First-principles data

At the r2SCAN+U shifted to the HSE06 gap level, CsCo2PaO6 (Cmcm) shows a RI (long-wavelength limit) of 1.97, a high-frequency dielectric constant ε∞ of 3.86, an index of refraction n for 589 nm light of 2.05, an optical anisotropy Δn in the long-wavelength limit of 0.256, a Δn at 589 nm of 0.314 and an Abbe number of 15. At the HSE06 level, F on Te's site in Cd4Te3Se (Pmm2) (site 1c at 0.5 0 0.26) (remark: further charges may be stable) shows a (−/+) charge transition level above the VBM of 1.36 eV and a (−/+) charge transition level below the CBM of 0.04 eV. At the r²SCAN level, Rb3AcPu2O9 (P-3m1) shows a cell volume per atom of 17.2 Å3/atom. According to r²SCAN, BaRh2Si9(001) (C2/c) (top layer Si, then 2 Si, from the bulk band edges) has an E_vac − E_CBM of 4.23 eV.